{"compound": "Ti3TaO8", "space_group": "P2", "system": "(001) surface, ending in 2 O over Ta, from the bulk band edges", "method": "r²SCAN", "surface electron affinity [eV]": 4.03}
{"compound": "monoclinic Cu2Pt5", "space_group": "#15", "method": "r²SCAN", "field gradient Vzz (Cu) [×10²¹ V/m²]": -0.99, "field gradient's asymmetry (Cu)": 0.36, "quadrupole coupling size (Cu) [MHz]": 5.28, "highest NQR line (Cu) [MHz]": 2.70}
{"compound": "orthorhombic KAlN4H8", "space_group": "#20", "method": "r²SCAN", "energy above hull [meV/atom]": 0.0, "cohesive energy [eV/atom]": 3.59, "density [g/cm³]": 1.53, "experimental value": "KAlN4H8 (α, orthorhombic): density 1.47 g/cm³ (calculated from X-ray cell)"}
{"compound": "trigonal TiTe2(0001) on a tetragonal CuAlS2(101) substrate", "method": "r2SCAN+rVV10", "remark": "this method failed a lab check: work of separation", "work of separation [J/m²]": 0.273}